[self-consistent phonons (a learned potential corrected by r2SCAN, on DFT's structure as the potential relaxed it when warm)] NdZnSbO (P4/nmm): temperature above which the structure is dynamically stable by SCPH with a machine-learning potential corrected to r2SCAN = 0.0 K, static frequency of the softest cell-doubling mode at 300 K (SCPH, r2SCAN-corrected potential) = 21 cm^-1, static frequency of the lowest Γ-point optical phonon at 300 K from SCPH with an r2SCAN-corrected potential = 54 cm^-1, SCPH static frequency of the lowest Γ-point optical mode (if polar) at 300 K with an r2SCAN-corrected MLIP = 54 cm^-1, lowest static phonon frequency in the supercell at 300 K (SCPH, r2SCAN-corrected potential) = 21 cm^-1, vibrational entropy at 300 K by SCPH in a potential corrected to r2SCAN = 138.8 J/(mol K)
[self-consistent phonons (a learned potential corrected by r2SCAN, on DFT's structure as the potential relaxed it when warm)] stannite copper zinc germanium sulfide (Cu2ZnGeS4): temperature above which the structure is dynamically stable by SCPH with a machine-learning potential corrected to r2SCAN = 0.0 K, static frequency of the softest cell-doubling mode at 300 K (SCPH, r2SCAN-corrected potential) = 60 cm^-1, static frequency of the lowest Γ-point optical phonon at 300 K from SCPH with an r2SCAN-corrected potential = 79 cm^-1, SCPH static frequency of the lowest Γ-point optical mode (if polar) at 300 K with an r2SCAN-corrected MLIP = 79 cm^-1, lowest static phonon frequency in the supercell at 300 K (SCPH, r2SCAN-corrected potential) = 45 cm^-1, vibrational entropy at 300 K by SCPH in a potential corrected to r2SCAN = 239.2 J/(mol K)
[self-consistent phonons (a learned potential corrected by r2SCAN, on DFT's structure as the potential relaxed it when warm)] Ba2NH (R-3m): temperature above which the structure is dynamically stable by SCPH with a machine-learning potential corrected to r2SCAN = 0.0 K, static frequency of the softest cell-doubling mode at 300 K (SCPH, r2SCAN-corrected potential) = 22 cm^-1, static frequency of the lowest Γ-point optical phonon at 300 K from SCPH with an r2SCAN-corrected potential = 57 cm^-1, lowest static phonon frequency in the supercell at 300 K (SCPH, r2SCAN-corrected potential) = 22 cm^-1, vibrational entropy at 300 K by SCPH in a potential corrected to r2SCAN = 127.6 J/(mol K), F_vib(300 K, SCPH, r2SCAN-corrected MLIP) = -9.9 meV per atom
[self-consistent phonons (a learned potential corrected by r2SCAN, on DFT's structure as the potential relaxed it when warm)] Ag₂SeO₄ (silver selenate) (Fddd): temperature above which the structure is dynamically stable by SCPH with a machine-learning potential corrected to r2SCAN = 0.0 K, static frequency of the softest cell-doubling mode at 300 K (SCPH, r2SCAN-corrected potential) = 20 cm^-1, static frequency of the lowest Γ-point optical phonon at 300 K from SCPH with an r2SCAN-corrected potential = 35 cm^-1, lowest static phonon frequency in the supercell at 300 K (SCPH, r2SCAN-corrected potential) = 20 cm^-1, vibrational entropy at 300 K by SCPH in a potential corrected to r2SCAN = 206.5 J/(mol K), F_vib(300 K, SCPH, r2SCAN-corrected MLIP) = 5.1 meV per atom; vs experimental value: standard entropy = 48.3 cal/(mol K) (single crystal)
[self-consistent phonons (a learned potential corrected by r2SCAN+rVV10, on DFT's structure as the potential relaxed it when warm)] BaGe₂As₂ (P4₂mc): temperature above which the structure is dynamically stable by SCPH with a machine-learning potential corrected to r2SCAN = 0.0 K, static frequency of the softest cell-doubling mode at 600 K (SCPH, r2SCAN-corrected potential) = 31 cm^-1, static frequency of the lowest Γ-point optical phonon at 600 K from SCPH with an r2SCAN-corrected potential = 48 cm^-1, SCPH static frequency of the lowest Γ-point optical mode (if polar) at 600 K with an r2SCAN-corrected MLIP = 48 cm^-1, lowest static phonon frequency in the supercell at 600 K (SCPH, r2SCAN-corrected potential) = 31 cm^-1, vibrational entropy at 600 K by SCPH in a potential corrected to r2SCAN = 275.5 J/(mol K)